[r2SCAN+U+rVV10 and HSE06] Rb3Mn2Cl7 (I4/mmm): electronic contribution to the dielectric constant = 2.79, lattice contribution to the static dielectric constant = 4.95, refractive index n = 1.67, Δn = 0.022, below-gap reflectance = 0.063, electronic polarizability = 29.4 Å³ per formula unit
[r²SCAN] BaIr4S8 (C2/m): electronic contribution to the dielectric constant = 11.8, lattice contribution to the static dielectric constant = 6.27, refractive index n = 3.43, Δn = 0.230, below-gap reflectance = 0.301, electronic polarizability = 44.9 Å³ per formula unit
[r2SCAN+U and HSE06] Mn2ZrGe4O12 (P4/nbm): electronic contribution to the dielectric constant = 3.52, lattice contribution to the static dielectric constant = 8.40, refractive index n = 1.88, Δn = 0.006, below-gap reflectance = 0.093, electronic polarizability = 24.9 Å³ per formula unit
[HSE] hexagonal neodymium hydroxide: electronic contribution to the dielectric constant = 3.02, refractive index n = 1.74, Δn = 0.052, below-gap reflectance = 0.073, electronic polarizability = 6.45 Å³ per formula unit
[r²SCAN] beta-sodium aluminate: electronic contribution to the dielectric constant = 2.49, lattice contribution to the static dielectric constant = 3.03, refractive index n = 1.58, Δn = 0.015, below-gap reflectance = 0.050, electronic polarizability = 3.90 Å³ per formula unit; vs observed: refractive index = 1.566 (at 589 nm)
[r2SCAN+U and HSE06] barium lanthanum chromium oxide BaLa2Cr2O7 (I4/mmm): electronic contribution to the dielectric constant = 4.71, lattice contribution to the static dielectric constant = 16.1, refractive index n = 2.17, Δn = 0.046, below-gap reflectance = 0.136, electronic polarizability = 20.8 Å³ per formula unit
[r2SCAN+U] calcium nickel oxide CaNiO3 (P6_3mc) (remark: has imaginary modes): electronic contribution to the dielectric constant = 5.83, refractive index n = 2.41, Δn = 0.664, below-gap reflectance = 0.172, electronic polarizability = 8.26 Å³ per formula unit, max. polar LO freq. = 707 cm-1
[HSE] BiMgO5As (P-1): electronic contribution to the dielectric constant = 3.68, refractive index n = 1.92, Δn = 0.143, below-gap reflectance = 0.099, electronic polarizability = 11.9 Å³ per formula unit